Ba2ScPt4Ga3 in P-4m2, no. 115 was studied in r²SCAN, where its mean net atomic charge of Ba from Bader analysis equals 1.27 e, its mean net atomic charge of Sc from Bader analysis equals 1.56 e, its mean net atomic charge of Pt from Bader analysis equals -1.30 e and its mean net atomic charge of Ga from Bader analysis equals 0.36 e.
Ca2MgZn3Al4 in P-4m2, no. 115 was studied in r²SCAN, where its imaginary part of the dielectric constant due to interband transitions at 0.5 eV equals 28, its imaginary part of the dielectric constant due to interband transitions at 0.75 eV equals 27, its imaginary part of the dielectric constant due to interband transitions at 1 eV equals 26, its imaginary part of the dielectric constant due to interband transitions at 1.25 eV equals 17, its imaginary part of the dielectric constant due to interband transitions at 1.5 eV equals 18 and its imaginary part of the dielectric constant due to interband transitions at 2 eV equals 23.
Within RPA+ on HSE06's orbitals, K migration by the interstitial mechanism in ZnO (wurtzite, charge +1) (remark: this method missed its lab check) is found to have a ΔEm for migration in the (0 0 1) plane of 0.40 eV.
Within r2SCAN+rVV10, BaLa2S4 in Pnma is found to have an electron DOS effective mass of 0.69 m0, a Nc at 300 K of 1.4e+19 per cm³, a splitting between the lowest and second-lowest conduction bands of 0.25 eV, a hole eff. mass of 2.5 m0, a density of states effective mass of holes of 2.6 m0 and a valence band effective density of states Nv at 300 K of 1.1e+20 per cm³.
Within OFR2, HfTi7Zn4N4 in Aem2, no. 39 (far pair) (remark: doubtful: it includes the strain energy of another functional's geometry) is found to have a pair interaction energy E_int (negative values indicate attraction) of 0.005 eV.
Ca2Fe(BO3)2 in P-1, no. 2 was studied in r2SCAN+U, where its principal component of the electric field gradient at the boron site equals 2.68 ×10²¹ V/m², its asymmetry parameter of the electric field gradient at B equals 0.12, its magnitude of the B quadrupole coupling constant equals 2.63 MHz and its highest pure quadrupole resonance frequency of boron equals 1.32 MHz.
Within r2SCAN+SOC, the neutral v_Pd defect (next to 4 Pd and 8 Pt) in Pt2Pd3 in I4/mmm, no. 139 (25-atom cell) is found to have a near-Fermi-level density of states (DOS, window half-width ≈ 0.4 eV) of 1.418 states/eV per atom.
Within r²SCAN, Fe3Pd2Pt in Cmmm, no. 65 is found to have a maximum on-site magnetic moment of 3.29 μB, a magnetic polarization J of 1.50 T, a modulus of the electron spin polarization P(EF) of 60 % and an E(lowest non-FM order) − E(FM) of 67 meV per magnetic atom.
Within r²SCAN, ordered Al0.5Ga0.5N in R3m, no. 160 (1 + 1 superlattice) is found to have a mass density of 4.742 g/cm³, a ⟨dNN⟩ of 1.902 angstrom, a unit-cell parameter a of 3.137 angstrom, a c lattice constant of 15.37 angstrom, an average bond length from Ga to its 4 closest atoms of 1.943 angstrom and an average bond length from Al to its 4 closest atoms of 1.900 angstrom.
Within Boltzmann equation in r2SCAN, calcium nitride chloride in R-3m, no. 166 is found to have an off-diagonal fraction κOD/κL at 300 K (BTE, r2SCAN) of 2.07 %, a max/min LTC anisotropy at 300 K (DFT-r2SCAN + BTE) of 2.22, a lattice contribution to the thermal conductivity along the least conducting axis at 300 K, calculated by solving the BTE with the r²SCAN functional of 4.06 W/mK, an average relative linewidth ⟨Γ/ω⟩ at 300 K from the r2SCAN phonon Boltzmann equation of 1.92 %, a mean κ_lat at T = 300 K obtained by solving the phonon Boltzmann equation with r2SCAN force constants of 7.36 W/mK and a r²SCAN κl,avg at T = 300 K and grain size d = 20 nm of 4.16 W/mK.
Within r²SCAN, Y2Ni4GeP3 in P4mm, no. 99 is found to have a bulk modulus of 148 GPa.
Ag6SnSb in P-6m2, no. 187 was studied in HSE (remark: doubtful: it includes the strain energy of another functional's geometry), where its E_form equals -0.01 eV per atom.
Within r²SCAN, iron trigallide in P42/mnm, no. 136 is found to have a mean static relative permittivity εs of 39.5, an average polar phonon energy of 34 meV and a mean energy of the phonon modes ⟨Eph⟩ of 23 meV.
The As_Se defect in La4N2Se3 in C2/c, no. 15 (site 8f at 0.12 0.13 0.54) was studied in r2SCAN+rVV10 with HSE06 band edges, where its luminescence band width at 300 K for capture of an electron by the defect with charge 0 equals 0.38 eV.
Sc2Mg2Ag3 in R-3m was studied in r²SCAN, where its unscreened Drude plasma frequency ħω_p equals 3.44 eV, its lowest principal unscreened plasma frequency equals 3.12 eV, its ħω of the lowest plasmon equals 9.88 eV, its −Re(ε)/Im(ε) at a wavelength of 633 nm equals 0.47, its solar absorptivity of the opaque material equals 39 % and its luminous transmittance T_lum for a 10 nm thin film equals 37 %.
La4Zn3O9 in Pnma, no. 62 was studied in r²SCAN, where its 2p-projected electron count per O site in the occupied bands equals 5.0 and its band center ε_2p − E_VBM of occupied O states equals -3.44 eV.